Calculated properties

K0.5Ag0.5NbO3/YScO3 on GdScO3(001) was studied in a dielectric-dependent hybrid + spin-orbit coupling (remark: this method failed a lab check: barrier for electrons), where its conduction band discontinuity ΔEc (positive if higher in the second layer) equals 3.521 eV.
Within DFT-r2SCAN, Cu5Si in Cmmm is found to have a bulk modulus of 165 GPa.
Within r2SCAN + spin-orbit coupling, Ba5Sn3 in I4/mcm (remark: The undoped crystal's own electrons and holes change the coefficient by 10 μV/K or more up to 10²⁰ per cm³ at 300 K, up to 10²⁰ at 600 K and up to 10²¹ at 900 K, and the second set's often at heavier doping and lower temperature too. Those values hang on the overlap, and on giving electrons and holes the same relaxation time. r2SCAN can close a real gap. HSE06 gives these bands no gap) is found to have an undoped thermopower S at room temperature with relaxation time inversely proportional to the DOS of 60 uV/K, an undoped thermopower S at 600 K with relaxation time inversely proportional to the DOS of 70 uV/K and an undoped thermopower S at 900 K with relaxation time inversely proportional to the DOS of 59 uV/K.
Mg2CdZnSe4 in P3m1 was studied in PET-OMat-S (machine-learned potential), where its polycrystalline shear modulus in the Voigt-Reuss-Hill approximation equals 17.34 GPa, its Young's modulus (Voigt–Reuss–Hill average) equals 46.27 GPa, its c11 equals 70.75 GPa, its c12 equals 37.10 GPa, its c13 equals 30.74 GPa and its c33 equals 80.68 GPa.
Hole carriers in YCu4In in F-43m was studied in r2SCAN + spin-orbit coupling (remark: The undoped crystal's own electrons and holes change the coefficient by 10 μV/K or more up to 10²⁰ per cm³ at 300 K, up to 10²¹ at 600 K and up to 10²¹ at 900 K, and the second set's often at heavier doping and lower temperature too. Those values hang on the overlap, and on giving electrons and holes the same relaxation time. r2SCAN can close a real gap. HSE06 gives these bands no gap), where its max. power factor/τ (T = 300 K) equals 20 ×10¹⁰ W/(m K² s), its max. power factor/τ (T = 600 K) equals 75 ×10¹⁰ W/(m K² s) and its max. power factor/τ (T = 900 K) equals 110 ×10¹⁰ W/(m K² s).
Within DFT-HSE06, Pb4BiMg2Nb3O20 in Amm2 is found to have a calculated bandgap of 0.00 eV.
As measured, VN (Fm-3m) has a = 4.14 Å (cF8). cubic VN was studied in optB88-vdW, where its a-axis lattice constant equals 4.116 Å.
Within DFT-HSE06, Mo3W3Si2 in R32 is found to have a calculated bandgap of 0.00 eV.
Within spin-polarised G0W0@r2SCAN (with r2SCAN+U's spin-orbit coupling added), TiTcO4 in I41md (start: r²SCAN) is found to have an exchange splitting of the conduction band edge from G0W0 on top of r2SCAN including spin-orbit coupling of 0.00 eV and a r2SCAN+G0W0+SOC separation between the conduction band edge and the lowest unoccupied d state of 0.00 eV.
Nb3VMo in C2/m was studied in DFT-r2SCAN, where its Nb 4d projected DOS at the Fermi level (states/eV per Nb atom) equals 0.77, its V 3d projected DOS at the Fermi level (states/eV per V atom) equals 1.04 and its Mo 4d projected DOS at the Fermi level (states/eV per Mo atom) equals 0.53.
VRu3Ir in P21/m was studied in DFT-r2SCAN, where its V 3d projected DOS at the Fermi level (states/eV per V atom) equals 0.95, its Ru 4d projected DOS at the Fermi level (states/eV per Ru atom) equals 0.73 and its Ir 5d projected DOS at the Fermi level (states/eV per Ir atom) equals 0.51.
TbZnPO in R-3m was studied in DFT-r2SCAN, where its electron effective mass in the ab plane equals 0.71 m0 and its conduction-band effective mass along c equals 1.3 m0.
K2SrHfH8 in I-4 was studied in DFT-HSE06, where its calculated smallest direct gap equals 3.28 eV, its calculated Eg (with SOC) equals 3.26 eV and its calculated minimum direct band gap with spin-orbit coupling equals 3.26 eV.
Within r2SCAN+rVV10 with HSE06 band edges, Ia-3 In2O3(110) on Pca21 HfO2(110) is found to have a valence band discontinuity ΔEv (positive if higher in the film) of -0.23 eV and a conduction band discontinuity ΔEc (positive if higher in the film) of -3.67 eV.
Within r2SCAN+rVV10, Mo3WTe8 in Imm2 (uniaxial strain ε = -0.8% along [100]) is found to have a maximum first-shell bond length around tungsten of 2.726 Å and a mean ε_trans of 0.168 %.
Within DFT-r2SCAN, CaCuF5 in C2/c is found to have a me* of 4.80 m0.
C4H4O4 in Pc was studied in r2SCAN+rVV10 (remark: without LO-TO splitting), where its highest phonon wavenumber at q = 0 (without LO–TO splitting) equals 3171 cm⁻¹.
InVO(PO4) in P-1 was studied in r2SCAN+U, where its elastic modulus c44 equals 57.3 GPa, its elastic modulus c55 equals 77.2 GPa, its elastic modulus c66 equals 56.7 GPa, its elastic modulus c14 equals 11.1 GPa, its elastic modulus c15 equals -5.3 GPa and its elastic modulus c16 equals -1.5 GPa.
Within r2SCAN+rVV10, the Td-WTe2(001)/tetragonal CdAs2(100) interface is found to have a minimum interfacial distance of 3.01 Å and an interface dipole barrier of -0.06 eV.
Within DFT-r2SCAN, SrLa2Au2 in P4/mbm is found to have a formation energy per atom of -0.67 eV per atom.
TlCu6S4 in I4/mmm was studied in DFT-r2SCAN, where its σ_abs/V for a small spherical nanoparticle in water at λ = 400–700 nm equals 7.4 μm²/μm³ and its σ_abs/V for a small spherical nanoparticle in water at λ = 700–1350 nm equals 4.9 μm²/μm³.
Within DFT-r2SCAN, SrIr3Ga4 in P4/mmm is found to have a mean atoms-in-molecules (AIM) basin volume for Sr of 17.1 Å3, a mean atoms-in-molecules (AIM) basin volume for Ir of 24.6 Å3 and a mean atoms-in-molecules (AIM) basin volume for Ga of 14.1 Å3.
CdFePa2O8 in I-4 was studied in r2SCAN shifted to the HSE06 gap, where its calculated absorption edge offset above Eg equals 0.08 eV, its direct absorption onset at α = 10 μm⁻¹ equals 1.99 eV, its α_dir(589 nm) equals 6.9 per μm and its ideal solar cell efficiency η (thickness L = 0.5 μm, direct absorption) equals 25.0 %.
Within DFT-r2SCAN, LiRh2Zn3 in Cmmm is found to have a CIELAB lightness L* of 79, a CIELAB red-green coordinate a* of -1, a CIELAB yellow-blue coordinate b* of 8 and a metric chroma C*ab of 8.